At the MACE-MPA-0 (machine-learned potential) level, UPd4Al (F-43m) shows a volume of the conventional unit cell of 425.8 Å³ and a number of formula units Z of 4.

According to r²SCAN, WTiC2 (Amm2, #38) has a volume of the conventional unit cell (Z = 4) of 168.9 Å³ and a volume per atom of 10.56 Å³.

At the r²SCAN level, GaNbO2 (P63/mmc) shows a conventional cell volume of 97.28 Å³ and a number of atoms in the cell of 8.

At the DFT-LDA level, ZrS2 (I41/amd, #141) shows a volume of the conventional unit cell of 264.2 Å³ and a number of atoms in the cell of 12.

According to MACE-MPA-0 (machine-learned potential), ScNi5Al4 (P4/mmm, #123) has a cell volume V of 127.5 Å³ and a number of formula units Z of 1.

According to GGA-PBEsol, ScCuS2 (P3m1) has a cell volume (4 atoms) of 70.24 Å³.

According to MACE-MPA-0 (machine-learned potential), CoNi2Cu2 (I4mm, #107) has a volume of the conventional unit cell of 113.1 Å³ and a number of atoms in the cell of 10.

At the r2SCAN+rVV10 level, LiSrP (P63/mmc, #194) shows a unit cell volume of 131.9 Å³ and a number of atoms in the cell of 6.